Simulation summary

When monoclinic Ac₂KNbO₆ [C2/m, No. 12] is calculated with r²SCAN, the effective electron mass in the b direction is 1.1 m0, the effective electron mass at 3° to the [101̄] direction is 2.8 m0 and the effective electron mass at 18° to the [101] direction is 8.2 m0.

We ran r²SCAN on monoclinic O₈TaTi₂Y [C2/m, No. 12] and found that its effective electron mass in the b direction is 0.82 m0, its electron effective mass m_e* along the c direction is 1.7 m0 and its electron effective mass along a is 7.7 m0.